DFT results

[DFT (r2SCAN)] titanium iron cobalt antimonide Ti2FeCoSb2 (space group #160), (11-20) facet, 8.2 Å thick (remark: doubtful): surface ionization energy = 4.2 eV
[G₀W₀@r2SCAN] KNbO2 (space group P63/mmc), start: r²SCAN: min. E_g^dir (G0W0, r2SCAN start) = 2.29 eV, difference between the direct and fundamental band gaps (G0W0 from r2SCAN) = 0.37 eV
[DFT (r2SCAN)] intermetallic VFe3Co (space group #11): plasma frequency ω_p = 3.95 eV, rms band velocity at the Fermi level = 3.87 ×10⁵ m/s, interconnect figure of merit ρλ = 13.0 ×10⁻¹⁶ Ω m², smallest principal plasma frequency = 3.60 eV, maximum plasma frequency = 4.16 eV, figure of merit ρλ along the optimal transport axis = 11.9 ×10⁻¹⁶ Ω m²
[DFT (r2SCAN)] yttrium ruthenium zinc carbide Y2Ru2Zn2C (space group #12): second-order elastic constant C44 = 83.4 GPa, second-order elastic constant C55 = 47.3 GPa, second-order elastic constant C66 = 54.9 GPa, second-order elastic constant C15 = 27.0 GPa, second-order elastic constant C25 = 8.3 GPa, second-order elastic constant C35 = -2.3 GPa
[r2SCAN+SOC] TlAgSe (space group Pnma): spin splitting ΔE_VB = 0.00 meV, linear-in-k valence-band spin-splitting parameter = 0.00 eV Å, spin splitting of the conduction band = 0.00 meV, spin-splitting coefficient α for conduction electrons = 0.00 eV Å
[DFT (r2SCAN)] Tm2Co3Ga9 (space group Cmcm): ρ = 8.97 g/cm^3, E_hull (compound itself excluded from the hull) = -7 meV/atom, density of states at the Fermi level = 0.34 per eV per atom
[DFT (r2SCAN)] ZrMoN (space group P4/nmm): N(E) within ~0.2 eV of E_F = 0.392 states/eV per atom
[DFT (r2SCAN)] Zr3C2O2 (space group #166): E_form = -2.1 eV per atom
[DFT (r2SCAN)] gadolinium nickel aluminum sulfide Gd3NiAlS7 (space group #173), temperature: 600 K: phonon frequency below which 50% of the heat is carried for a grain size of 100 nm = 39 1/cm, phonon frequency below which 90% of the heat is carried for a grain size of 100 nm = 100 1/cm
[DFT (r2SCAN)] calcium nickel zinc germanide Ca2Ni4ZnGe3 (space group #115): imaginary dielectric function ε_2 (interband only) at 0.5 eV = 78, imaginary dielectric function ε_2 (interband only) at 0.75 eV = 45, imaginary dielectric function ε_2 (interband only) at 1 eV = 25, imaginary dielectric function ε_2 (interband only) at 1.25 eV = 20, imaginary dielectric function ε_2 (interband only) at 1.5 eV = 17, imaginary dielectric function ε_2 (interband only) at 2 eV = 12
[DFT (r2SCAN)] DyPdTl (space group P-62m): average net Bader charge per Dy atom = 1.59 e, average net Bader charge per Pd atom = -1.10 e, average net Bader charge per Tl atom = -0.50 e
[DFT (r2SCAN)] barium calcium silicide BaCaSi (space group #189): imaginary dielectric function ε_2 (interband only) at 0.5 eV = 3.3, imaginary dielectric function ε_2 (interband only) at 0.75 eV = 3.4, imaginary dielectric function ε_2 (interband only) at 1 eV = 5.1, imaginary dielectric function ε_2 (interband only) at 1.25 eV = 12, imaginary dielectric function ε_2 (interband only) at 1.5 eV = 14, imaginary dielectric function ε_2 (interband only) at 2 eV = 19
[r2SCAN and r2SCAN+rVV10] ordered W0.25Mo0.75SeS (space group #156): largest ω_LO among the polar modes = 462 1/cm
[DFT (r2SCAN)] Sr2CuGaO3S (space group #129): static ε_r = 15
[r2SCAN+rVV10 shifted to the HSE06 gap] C12H15NO2 (space group #4): index of refraction for b-polarized light (589 nm) = 1.61, index of refraction at 16° to the a-axis for a wavelength of 589 nm = 1.76, index of refraction at 589 nm for light polarized 24° from the c-axis = 1.85
[AM05] SbTlF6 (space group #148): computed energy band gap = 3.9 eV
[r2SCAN+DMFT at 600 K with a fixed double counting, paramagnetic] hafnium manganese boride HfMn2B4 (space group #71), double counting: fixed, bands: r2scan, kelvin: 600: gap in the paramagnetic DMFT spectral function = 0.0 eV, long-lived local magnetic moment (DMFT) = 1.52 μB, instantaneous local moment from dynamical mean-field theory = 2.37 μB
[DFT (r2SCAN)] Au2TiIn (space group Fm-3m): computed energy band gap = 0.0 eV
[r2SCAN+SOC] calcium magnesium germanide CaMgGe (space group #62) (remark: The undoped crystal's own electrons and holes change the coefficient by 10 μV/K or more up to 10¹⁸ per cm³ at 300 K, up to 10¹⁹ at 600 K and up to 10²⁰ at 900 K, and the second set's often at heavier doping and lower temperature too. Those values, of which some even have their sign reversed, hang on the gap, and on giving electrons and holes the same relaxation time. r2SCAN usually makes a gap too narrow. HSE06 gives these bands a gap of 0.27 eV): thermopower S (undoped, T = 600 K) = -14 μV/K, thermopower S (undoped, T = 900 K) = -26 μV/K
[DFT (r2SCAN)] thorium carbide Th2C3 (space group #220), (310) facet: γ_surf = 1.4 J/m²
[DFT (r2SCAN)] PdS2O7 (space group #14): E_form = -1.1 eV per atom
[DFT (r2SCAN)] Ir2ZnSi (space group P4/mmm): computed fundamental gap including spin–orbit effects = 0.00 eV
[HSE06+SOC] GaAs/Al0.5Ga0.5As on GaAs(110): ΔE_c (Al0.5Ga0.5As relative to GaAs) = 0.353 eV, ΔE_v (GaAs relative to Al0.5Ga0.5As) = 0.285 eV, computed E_g(GaAs) = 1.304 eV, computed E_g(Al0.5Ga0.5As) = 1.943 eV [measured: the interface of GaAs with Al0.5Ga0.5As: valence band offset = 0.21 eV (in size, optical)]
[DFT (r2SCAN)] Li4ZnSeO6 (space group C2): Zn 3d orbital occupancy per atom = 9.9, centroid of the occupied Zn 3d PDOS (E_VBM = 0) = -4.25 eV, Se 4p orbital occupancy per atom = 1.4, centroid of the occupied Se 4p PDOS (E_VBM = 0) = -6.42 eV, O 2p orbital occupancy per atom = 5.1, centroid of the occupied O 2p PDOS (E_VBM = 0) = -2.70 eV